{"formula": "CuGaRhS4", "sg": "P4_122", "xc": "r2SCAN meta-GGA", "abs(CQ) for Ga [MHz]": 5.77, "highest-frequency Ga NQR line [MHz]": 3.14, "principal EFG component Vzz at the Rh site [×10²¹ V/m²]": 1.65, "η of the EFG at Rh": 0.70}
{"formula": "KZnPuBr6", "sg": "P-31c", "xc": "r2SCAN+U", "abs(CQ) for Zn [MHz]": 1.02, "highest-frequency Zn NQR line [MHz]": 0.293, "principal EFG component Vzz at the Br site [×10²¹ V/m²]": -13.9, "η of the EFG at Br": 0.72, "abs(CQ) for Br [MHz]": 103, "highest-frequency Br NQR line [MHz]": 56.0}